First-principles data

Q: What does r²SCAN give for In2Ga3As2Sb3 (R3m)?
A: The unit-cell volume (hexagonal axes) is 864.3 Å³, the number of atoms in the cell is 30 and the volume per atom is 28.81 Å³.

Task: estimate the r²SCAN+rVV10 result for C10H16O2 (Cc).
Answer: cell volume V (Z = 4) 837.8 Å³ and volume per atom 7.480 Å³

Q: What does GGA-PBE give for K (Im-3m)?
A: The unit-cell volume is 144.0 Å³ and the number of atoms in the cell is 2.

Task: estimate the r²SCAN result for HfO (P-62m).
Answer: volume of the unit cell (Z = 3) 74.63 Å³